* KPaPuS4 (space group Imma): r2SCAN+rVV10 calculated band gap Eg 0.09 eV
* Ba2Cu2PaS5 (space group C2/m): HSE06 calculated band gap Eg 1.25 eV
* Cs2Na2NpTe4 (space group C2/m): r2SCAN+rVV10 calculated band gap Eg 0.88 eV
* LiZr2N3 (space group P-3m1): DD-r2SCANH with spin-orbit coupling calculated band gap Eg 2.94 eV
* Sc4CO2N (space group I4/mmm): r2SCAN calculated band gap Eg 0.00 eV
* K2GaCl4F (space group P4/mmm): HSE06 calculated band gap Eg 4.81 eV
* CoZn2In (space group Cmcm): r2SCAN calculated band gap Eg 0.00 eV
* YZnGa3(100) slab (space group I4mm), 12.5 Å film: HSE06 calculated band gap Eg 0.00 eV
* YScCSe (space group R3m), (11-20) surface, 3.6 Å film: PBEsol calculated band gap Eg 1.29 eV
* Tb3CrSe6 (space group Pnnm): HSE06 (remark: 4f levels left out) calculated band gap Eg 0.79 eV
* BaSrAsBr (space group R3m): HSE06 calculated band gap Eg 2.01 eV
* Y2C (diyttrium carbide) (space group Fd-3m), (001) face, 5.1 Å film: r2SCAN+SOC calculated band gap Eg 0.00 eV [experiment: bulk Y2C (R-3m): band gap 0 eV (metallic, no gap)]